{"compound": "Sr3AlN3", "space_group": "P63/m", "method": "HSE06", "largest principal value of the lattice thermal conductivity tensor at 300 K (HSE06, phonon BTE) [W/mK]": 6.58}
{"compound": "monoclinic K5CuO2(O2)", "space_group": "Cc", "system": "temperature: 300", "method": "HSE06", "largest principal value of the lattice thermal conductivity tensor at 300 K (HSE06, phonon BTE) [W/mK]": 1.25, "mean lattice contribution to the thermal conductivity at 300 K with all elements monoisotopic (Boltzmann equation, HSE06) [W/mK]": 0.97, "relative contribution of four-phonon processes to the scattering of heat-carrying modes at 300 K, from the Boltzmann transport equation with HSE06 [%]": 13.4, "phonon MFP at 50% of cumulative κ_L at 300 K from the HSE06 Boltzmann transport equation [nm]": 9.9, "κ_lat (a axis, 300 K, HSE06 BTE) [W/mK]": 1.25, "HSE06-BTE κ_l ∥ b at 300 K [W/mK]": 0.80}